First-principles data

Compound	Space group	Method	Result
rhombohedral LaSc$_{15}$W$_{16}$N$_{48}$	R3	r2SCANh	cell volume V (hexagonal axes, Z = 3) 2784 Å³; volume per atom 11.60 Å³
TiS3	Cmcm	HSE06+D3(BJ)	cell volume V 280.1 Å³; number of atoms in the cell 16
K2AgBiCl6	Fm-3m	r2SCAN+rVV10	conventional cell volume 1200 Å³; number of formula units Z 4
rock-salt ScSe	-	SevenNet-l3i5 (machine-learned potential)	cell volume 164.6 Å³; number of atoms in the cell 8; volume per atom 20.58 Å³
trigonal Cd$_2$ZnS$_3$	P3m1	Stillinger-Weber (force field)	unit cell volume 137.9 Å³; number of atoms in the cell 6; volume per atom 22.99 Å³
zinc-blende BP	-	LDA	unit cell volume 90.54 Å³; number of formula units Z 4; volume per atom 11.32 Å³
cubic BaInO$_3$	Pm-3m	r2SCAN	conventional cell volume (Z = 1) 76.05 Å³
orthorhombic FePd$_3$Ni$_4$	Immm	PET-OMat-S (machine-learned potential)	conventional cell volume (16 atoms) 203.4 Å³; volume per atom 12.71 Å³